Calculated properties

[DFT (r2SCAN)] V2MoAl (P42/mmc): magnetization = 0.18 T, spin polarization ratio at the Fermi level = -39 %
[DFT (r2SCAN)] NbVP (210) (No. 62), P termination above Nb: change in distance of the outermost P atoms from the slab midplane on relaxation = 0.02 Å
[r2SCAN+rVV10] La2MgBi5 (No. 65): intraband plasma frequency = 4.51 eV, rms electron group velocity at EF = 6.84 ×10⁵ m/s, ρ·λ = 17.9 ×10⁻¹⁶ Ω m², lowest Drude plasma frequency = 3.90 eV, ωp,max = 4.99 eV, ρ × λ (best axis) = 14.4 ×10⁻¹⁶ Ω m²
[r2SCAN + spin-orbit coupling] NaCuSe (No. 129), holes in the valence band (remark: The undoped crystal's own electrons and holes change the coefficient by 10 μV/K or more up to 10¹⁸ per cm³ at 600 K and up to 10¹⁹ at 900 K, and the second set's often at heavier doping and lower temperature too. Those values, of which some even have their sign reversed, hang on the gap, and on giving electrons and holes the same relaxation time. r2SCAN usually makes a gap too narrow. HSE06 gives these bands a gap of 1.16 eV): maximum PF/τ at 300 K = 15 ×10¹⁰ W/(m K² s), maximum PF/τ at 600 K = 39 ×10¹⁰ W/(m K² s), maximum PF/τ at 900 K = 59 ×10¹⁰ W/(m K² s)
[hybrid DFT (HSE06)] Ag2Cd2InGa (No. 6), biaxially strained by +1.2% in the (001) plane (remark: doubtful: it relaxed to a cell whose proportions differ from the given one's by over 8%): volume per atom = 20.7 Å3/atom
[r2SCAN+rVV10] Hf3Te2(001)/Ru(10-11) interface: work of separation = 1.70 J m-2, shortest film–substrate distance = 2.56 Å, work function of Hf3Te2 minus that of Ru = -0.948 eV
[hybrid DFT (HSE06)] MgTiWO6 (P-31c): calculated minimum direct band gap = 4.51 eV, calculated band-gap energy (incl. SOC) = 4.37 eV, calculated minimum direct band gap with spin-orbit coupling = 4.41 eV
[DFT (r2SCAN)] Ti3RhIr2 (No. 123): ε1 at 633 nm = 9.9, imaginary part of the dielectric function at 633 nm = 24
[DFT (r2SCAN)] double perovskite La2CoIrO6 (010), 2 O termination above La: work function φ = 4.40 eV
[DFT (r2SCAN)] RbMnCoAs2 (I-4m2): surface energy weighted by Wulff facet area fractions = 0.51 J m-2, flatness of the crystal's equilibrium form = 1.91, elongation ratio of the Wulff shape = 1, equilibrium morphology sphericity = 0.86, 5 nm particle formation energy = -0.369 eV per atom
[DFT (r2SCAN)] Ta on ZnO(0001): interface energy per unit area = -3.15 J m-2
[DFT (PBEsol)] ordered Cd0.25Zn0.75S (No. 115): frequency of the lowest Γ-point optical mode (negative values denote imaginary frequencies) = 55.33 cm^-1
[DFT (r2SCAN)] Fe3CuSb12 (No. 148): DOS(EF) (with SOC) = 0.02 per eV per atom
[DFT (PBEsol)] Ga3ScO6 (No. 148): volume per atom = 10.5 Å3/atom
[r2SCAN+rVV10 shifted to the HSE06 gap] YbBr3 (No. 12): long-wavelength index of refraction = 1.98, high-frequency dielectric constant = 3.91, real part of the complex refractive index at 589 nm = 2.21, long-wavelength birefringence = 0.011, double refraction for 589 nm light = 0.036, energy at which direct absorption first reaches 1 per micrometre = 2.52 eV
[r2SCAN+rVV10] La2ZnSnBi3 (No. 115), Sn-119 Moessbauer spectrometry: δ(Sn) relative to CaSnO3 or SnO2 = 2.41 mm/s, QS(Sn) = 2.49 mm/s, EFG Vzz (Sn) = -30.0 ×10²¹ V/m², (Vxx − Vyy)/Vzz at the Sn site = 0.00
[hybrid DFT (HSE06)] SmOF (No. 166), holes in the valence band: S (900 K, doping 1e+18 cm⁻³) = 802 μV/K, S (900 K, doping 1e+19 cm⁻³) = 604 μV/K, S (900 K, doping 1e+20 cm⁻³) = 405 μV/K, S (900 K, doping 1e+21 cm⁻³) = 207 μV/K
[DFT (r2SCAN)] ScMg2Ag3 (No. 123): unscreened intraband plasma energy = 6.02 eV, lowest-energy plasmon = 9.80 eV, Q_LSP (−ε′/ε″) at 633 nm = 0.73, solar energy absorption of an opaque layer = 28 %, T_vis of a 10 nm film = 36 %, width of the hyperbolic frequency range = 0.00 eV
[r2SCAN with HSE06 band edges] Bi6HfO8(PO4)2 (No. 5), Hf interstitial (remark: further charges may be stable): (5+/4+) transition level above the valence band = 0.70 eV, (5+/4+) transition level below the conduction band = 3.42 eV, (4+/2+) transition level above the valence band = 2.03 eV, (4+/2+) transition level below the conduction band = 2.08 eV, (2+/+) double donor level above the valence band = 3.65 eV, (2+/+) double donor level below the conduction band = 0.46 eV
[DFT (r2SCAN)] LaAg2Au2 (No. 139): absorption cross section per particle volume (C_abs/V) for a small sphere immersed in water, 400 to 700 nm = 31 μm²/μm³, absorption cross section per particle volume (C_abs/V) for a small sphere immersed in water, 700 to 1350 nm = 5.9 μm²/μm³
[vdW-DF2] SrCaSn2Te4 (P2/m): volume per atom = 37.7 Å3/atom
[DFT (r2SCAN)] β1-K2ThF6: closest Th–F contact distance = 2.29 Å, closest K–F contact distance = 2.59 Å
[DFT (r2SCAN)] La2Zr2O7 (No. 12): highest longitudinal-optic (LO) polar mode frequency = 832 cm^-1
[GW (G0W0 from r2SCAN)] double perovskite Ca2LuNbO6: CBM quasiparticle weight Z = 0.80
[PET-OMat-S (machine-learned potential)] IrPdCuGa (No. 216): volume per atom = 13.9 Å3/atom
[DFT (r2SCAN)] Li2In5 (No. 127): reflectance at 450 nm = 88 %, reflectance at 550 nm = 88 %, reflectance at 633 nm = 87 %, reflectance at 650 nm = 87 %
[DFT (r2SCAN)] SrAg5In7 (No. 44): CIELAB lightness L* = 89, CIE a* = 0.00, CIE 1976 b* coordinate = 1, C* value in CIELAB color space = 1
[DFT (PBEsol)] FeAl (001) (No. 74), 8.2 Å thin film: work function φ = 4.35 eV
[DFT (r2SCAN)] Ba5Ag2F12 (C2/m): EFG Vzz (Ag) = -5.96 ×10²¹ V/m², (Vxx − Vyy)/Vzz at the Ag site = 0.24
[HISS] Ti3C2N (I4/mmm): frequency of the lowest Γ-point optical mode (negative values denote imaginary frequencies) = 277.1 cm^-1
[r2SCAN+rVV10] Sn0.14Ge0.23Te0.32Se0.31 glass (remark: a learned potential made the glass; this method failed its lab check; its conductivities tend to be low): vibrational thermal conductivity at 600 K in the Allen–Feldman model = 0.151 W m-1 K-1
[hybrid DFT (HSE06)] Li3PrSb2 (No. 164), holes in the valence band: maximum power factor divided by relaxation time at 300 K with a Seebeck coefficient magnitude of at least 100 μV/K = 3.9 ×10¹⁰ W/(m K² s), maximum power factor divided by relaxation time at 600 K with a Seebeck coefficient magnitude of at least 100 μV/K = 12 ×10¹⁰ W/(m K² s), maximum power factor divided by relaxation time at 900 K with a Seebeck coefficient magnitude of at least 100 μV/K = 38 ×10¹⁰ W/(m K² s)